Density: theory against experiment

BaPuO3 (Pm-3m): calculated: r²SCAN+U 8.28 g/cm³; r²SCAN+rVV10 8.5 g/cm³; DFT-PBEsol 8.67 g/cm³; DFT (r2SCAN) 8.41 g/cm³ | experiment: 8.52 g/cm³ (cubic)
rock-salt ScS (Fm-3m): calculated: r²SCAN+rVV10 3.65 g/cm³; DFT-PBEsol 3.751 g/cm³; DFT-PBE 3.594 g/cm³; DFT (LDA) 3.86 g/cm³; DFT (r2SCAN) 3.62 g/cm³; r²SCAN+D4 3.66 g/cm³ | experiment: 3.59 g/cm³ (pycnometry)
KMnBr3 (Pnma): calculated: r²SCAN+U+rVV10 3.95 g/cm³; r²SCAN+U 3.82 g/cm³; r²SCAN+rVV10 3.98 g/cm³; DFT (r2SCAN) 3.81 g/cm³ | experiment: 3.87 g/cm³ (NH4CdCl3 type, powder, X-ray)
orthorhombic InS (Pnnm): calculated: DFT-PBEsol 5.283 g/cm³; HSEsol 5.18 g/cm³; vdW-DF3-opt2 5.18 g/cm³; vdW-DF-cx 5.33 g/cm³; r²SCAN+D3(BJ) 5.126 g/cm³; HSE06+D3 5.38 g/cm³; r²SCAN+U+rVV10 5.15 g/cm³; optB86b-vdW 5.18 g/cm³ | experiment: 5.2 g/cm³ (orthorhombic, 298 K); 5.18 g/cm³
UB2 (P6/mmm): calculated: DFT-PBE 13.02 g/cm³; DFT-PBEsol 13.4 g/cm³; DFT (r2SCAN) 12.9 g/cm³ | experiment: 12.7 g/cm³ (298 K); 12710 kg/m³, or 12.71 g/cm³; 12.73 g/cm³ (hexagonal, theoretical density); 12.69 g/cm³ (hexagonal, theoretical (X-ray) density)
USi (Pnma): calculated: DFT (r2SCAN) 11.75 g/cm³; DFT-PBE 11.27 g/cm³; DFT-PBEsol 12.01 g/cm³ | experiment: 10.4 g/cm³ (ζ, orthorhombic)
EuMn2O5 (Pbam): calculated: DFT (r2SCAN) 6.33 g/cm³; r²SCAN+U 6.25 g/cm³ | experiment: 6.32 g/cm³ (X-ray)
Ni3Sn-type LaAl3 (P63/mmc): calculated: DFT (r2SCAN) 4.07 g/cm³; r²SCAN+rVV10 4.11 g/cm³; DFT-PBE 4.08 g/cm³; DFT-PBEsol 4.21 g/cm³ | experiment: 4.12 g/cm³ (X-ray density)